Formula  Space group  Functional  Formation energy [eV per atom]  measured
Ba2InGaN  P21/m  r2SCAN+rVV10  -0.6  -
LiDySe2  R-3m  DFT-r2SCAN  -2.0  -
FeF3  P21/m  r2SCAN+U  -2.6  FeF3 (D0_12, R-3c): formation enthalpy -1041.8 kJ/mol, or -2.6994 eV/atom (298 K)
SrMg2P2O8  P-3  DFT-HSE06  -2.9  -
Sc2PtGa3  P3m1  r2SCAN+SOC  -0.9  -
NbW2C2  R-3m  PET-OMAD-S (machine-learned potential)  -0.3  -
La3PtCu  P-1  DFT-r2SCAN  -0.5  -
Ba3PdSe4  Pmmm  r2SCAN+rVV10  -1.8  -